| Crystal | Symmetry | Functional | Result |
|---|---|---|---|
| Na₂Sb₂C₂O₄F₆ | C2/c | r²SCAN | number of 2p electrons per oxygen atom in filled states 4.7; normalized first moment of the occupied O 2p projected density of states about the VBM -3.60 eV; number of 2p electrons per fluorine atom in filled states 5.6; normalized first moment of the occupied F 2p projected density of states about the VBM -3.93 eV |
| Mn₂O₅P | P-1 | r2SCAN+U | number of 3d electrons per manganese atom in filled states 5.0; normalized first moment of the occupied Mn 3d projected density of states about the VBM -3.37 eV; number of 3p electrons per phosphorus atom in filled states 1.0; normalized first moment of the occupied P 3p projected density of states about the VBM -6.44 eV; number of 2p electrons per oxygen atom in filled states 5.1; normalized first moment of the occupied O 2p projected density of states about the VBM -4.17 eV |
| ReK₂Cl₅F | I4mm | r2SCAN+rVV10 | number of 3p electrons per potassium atom in filled states 6.0; normalized first moment of the occupied K 3p projected density of states about the VBM -13.00 eV; number of 5d electrons per rhenium atom in filled states 4.8; normalized first moment of the occupied Re 5d projected density of states about the VBM -3.30 eV; number of 3p electrons per chlorine atom in filled states 5.5; normalized first moment of the occupied Cl 3p projected density of states about the VBM -3.15 eV |
| Mn₈Ta₃Ti | P3m1 | r²SCAN | number of 3d electrons per titanium atom in filled states 2.9; occupied Ti 3d band centre relative to EF -1.69 eV; number of 5d electrons per tantalum atom in filled states 4.2; occupied Ta 5d band centre relative to EF -2.20 eV; number of 3d electrons per manganese atom in filled states 5.7; occupied Mn 3d band centre relative to EF -2.80 eV |